Simulation summary

Within phonons at Γ and the response to a field (r2SCAN+rVV10), the aluminum telluride Al$_{2}$Te$_{5}$ (space group I4/m) (temperature: 300, bands: hse06, carriers: electrons, doping: 19) is found to have a static permittivity, as AMSET was given it of 19.5 and a polar phonon's effective energy of 22 meV.
Within phonons at Γ and the response to a field (r2SCAN), the Ba-Sr-Hg-Sn compound BaSrHgSn (space group F-43m) is found to have a static permittivity, as AMSET was given it of 63.5 and a polar phonon's effective energy of 11 meV.
Within phonons at Γ and the response to a field (r2SCAN+rVV10), RbBiO2 (space group C2/c) is found to have a static permittivity, as AMSET was given it of 11.3 and a polar phonon's effective energy of 43 meV.
Within phonons at Γ and the response to a field (r2SCAN), wurtzite AlSb (space group P63mc) (temperature: 900, bands: hse06, carriers: electrons, doping: 19) is found to have a static permittivity, as AMSET was given it of 11.4 and a polar phonon's effective energy of 41 meV.